Simulation summary

Q: What does r²SCAN+rVV10 give for tetragonal TaRb₂SBr₅ (space group I4mm)?
A: The electron eff. mass (ab plane) is 0.91 m₀.

Task: estimate the r²SCAN+rVV10 result for orthorhombic Lu(HSeO₃)(SeO₃)·2H₂O (space group P2₁2₁2₁).
Answer: effective electron mass in the b direction 6.0 m₀, effective mass of electrons along the crystallographic a axis 6.1 m₀ and effective electron mass in the c direction 7.3 m₀

Q: What does r2SCAN give for tetragonal Cu₂Y₂O₂SeS (space group P4mm)?
A: The electron eff. mass (ab plane) is 0.32 m₀ and the effective electron mass in the c direction is 0.57 m₀.

Task: estimate the r2SCAN result for monoclinic AgCaP (space group P2₁/m).
Answer: effective electron mass in the b direction 0.090 m₀, electron effective mass at 14° from the c axis 0.16 m₀ and conduction-band effective mass 14° off the bc-plane normal 0.19 m₀

Task: estimate the r²SCAN+U result for triclinic Ti₃Ba₃O₈ (space group P1̄).
Answer: conduction-band effective mass at 40° to the b direction 0.69 m₀, effective electron mass at 41° to the b* axis 1.2 m₀ and conduction-band effective mass 35° off the bc-plane normal 7.3 m₀

Task: estimate the r²SCAN+rVV10 result for K3SmAc2Te6 (space group C2/m).
Answer: effective electron mass in the b direction 0.42 m₀, electron effective mass in a direction tilted 29 degrees from the perpendicular to the ab plane 0.49 m₀ and effective electron mass at 7° to the [101̄] direction 0.69 m₀

Task: estimate the r²SCAN+rVV10 result for monoclinic KOH·4H₂O (space group P2₁/c).
Answer: effective electron mass in the c direction 0.52 m₀, effective electron mass in the b direction 0.52 m₀ and electron effective mass m* parallel to the reciprocal axis a* 0.53 m₀

Q: What does r²SCAN+U give for triclinic Al₂FeCa₂Si₄BO₁₆ (space group P1̄)?
A: The electron effective mass me* at 2° from a is 45 m₀.

Q: What does r2SCAN give for clinopyroxene InNaGe₂O₆?
A: The electron effective mass m* parallel to the reciprocal axis a* is 0.33 m₀, the effective electron mass in the c direction is 0.35 m₀ and the effective electron mass in the b direction is 0.36 m₀.

Task: estimate the r²SCAN+rVV10 result for monoclinic Pu₂Na₃SbSe₆ (space group C2/m).
Answer: effective mass of electrons along the crystallographic a axis 5.4 m₀ and effective electron mass in the b direction 9.5 m₀

Q: What does r²SCAN+rVV10 give for Sn4TeS3 (space group Pmn21)?
A: The effective electron mass in the c direction is 0.32 m₀, the effective electron mass in the b direction is 0.33 m₀ and the effective mass of electrons along the crystallographic a axis is 0.71 m₀.

Task: estimate the r²SCAN+rVV10 result for orthorhombic Zn₂BaAs₂ (space group Fddd).
Answer: effective mass of electrons along the crystallographic a axis 0.15 m₀, effective electron mass in the b direction 0.44 m₀ and effective electron mass in the c direction 0.94 m₀

Task: estimate the r2SCAN result for AsP2BrO8 (space group C2/m).
Answer: effective electron mass at 4° to the [101] direction 0.31 m₀, effective electron mass in the b direction 0.56 m₀ and me* along [101̄] 15 m₀

Task: estimate the r2SCAN result for monoclinic VSnKO₅ (space group C2/c).
Answer: effective electron mass in the c direction 0.80 m₀, effective electron mass in the b direction 1.1 m₀ and electron effective mass m* parallel to the reciprocal axis a* 2.0 m₀

Q: What does r2SCAN give for monoclinic InBi₂O₄F (space group C2/m)?
A: The effective electron mass in the b direction is 0.38 m₀, the electron effective mass at 8° from the c axis is 0.44 m₀ and the conduction-band effective mass 8° off the bc-plane normal is 1.2 m₀.

Task: estimate the r2SCAN result for monoclinic Ta₃Bi₇O₁₈ (space group C2/m).
Answer: effective electron mass in the b direction 1.0 m₀, electron effective mass in a direction tilted 5 degrees from the perpendicular to the ab plane 6.5 m₀ and electron effective mass me* at 5° from a 9.0 m₀

Task: estimate the r²SCAN+rVV10 result for NaAgBr4 (space group P21/c).
Answer: electron effective mass in a direction tilted 17 degrees from the perpendicular to the ab plane 0.64 m₀, electron effective mass me* at 17° from a 0.97 m₀ and effective electron mass in the b direction 3.1 m₀

Task: estimate the r2SCAN result for monoclinic La₂O₆Se (space group C2/c).
Answer: electron effective mass at 6° from the c axis 0.66 m₀, effective electron mass in the b direction 0.76 m₀ and conduction-band effective mass 6° off the bc-plane normal 0.90 m₀

Q: What does r2SCAN give for La3AsO6 (space group Cmc21)?
A: The effective electron mass in the c direction is 3.3 m₀, the effective mass of electrons along the crystallographic a axis is 4.2 m₀ and the effective electron mass in the b direction is 6.0 m₀.

Q: What does r2SCAN give for tetragonal zinc tin diphosphide (space group P4̄m2)?
A: The electron eff. mass (ab plane) is 0.18 m₀ and the effective electron mass in the c direction is 0.21 m₀.

Task: estimate the r²SCAN+U+rVV10 result for monoclinic GeVI₄ (space group C2/m).
Answer: effective electron mass in the b direction 0.26 m₀, electron effective mass at 11° from the c axis 0.49 m₀ and conduction-band effective mass 11° off the bc-plane normal 2.1 m₀

Q: What does r2SCAN give for monoclinic LaLiO₂ (space group P2₁/c)?
A: The electron effective mass me* at 5° from a is 1.0 m₀, the electron effective mass in a direction tilted 5 degrees from the perpendicular to the ab plane is 2.8 m₀ and the effective electron mass in the b direction is 8.0 m₀.

Q: What does r²SCAN+rVV10 give for orthorhombic bis(methylammonium) hexafluorosilicate (space group Pnnm)?
A: The effective electron mass in the c direction is 0.69 m₀, the effective electron mass in the b direction is 1.3 m₀ and the effective mass of electrons along the crystallographic a axis is 1.9 m₀.

Task: estimate the r2SCAN result for monoclinic CsTbC₂O₆ (space group C2/c).
Answer: electron effective mass me* at 9° from a 0.87 m₀, effective electron mass in the b direction 1.1 m₀ and electron effective mass in a direction tilted 9 degrees from the perpendicular to the ab plane 1.8 m₀

Task: estimate the r2SCAN result for Na3Sr(CO3)(PO4) (space group P21).
Answer: effective electron mass in the b direction 0.56 m₀, effective mass of electrons along the crystallographic a axis 0.58 m₀ and conduction-band effective mass normal to the (001) plane 0.59 m₀

Task: estimate the r2SCAN result for Sr3AcRhO6 (space group R-3c).
Answer: electron eff. mass (ab plane) 4.6 m₀ and effective electron mass in the c direction 2.8 m₀

Q: What does r2SCAN give for rhombohedral silver bismuth sulphide (space group R3̄m)?
A: The electron eff. mass (ab plane) is 0.19 m₀ and the effective electron mass in the c direction is 2.1 m₀.

Task: estimate the r2SCAN result for trigonal AcCs₃As₂O₆ (space group P3̄m1).
Answer: electron eff. mass (ab plane) 1.5 m₀ and effective electron mass in the c direction 5.1 m₀

Task: estimate the r2SCAN result for monoclinic ZrLi₂K₂O₄ (space group C2/m).
Answer: effective electron mass in the b direction 0.60 m₀, electron effective mass at 2° from the c axis 1.2 m₀ and conduction-band effective mass 2° off the bc-plane normal 16 m₀

Q: What does r²SCAN+rVV10 give for Ba3EuI8 (space group I4/mmm)?
A: The electron eff. mass (ab plane) is 0.54 m₀ and the effective electron mass in the c direction is 0.57 m₀.

Q: What does r²SCAN+rVV10 give for HgZrI2 (space group R3m)?
A: The electron eff. mass (ab plane) is 0.63 m₀ and the effective electron mass in the c direction is 0.44 m₀.

Task: estimate the r2SCAN result for trigonal PbCa₂Rb₃F₉ (space group P3̄m1).
Answer: electron eff. mass (ab plane) 1.4 m₀ and effective electron mass in the c direction 2.3 m₀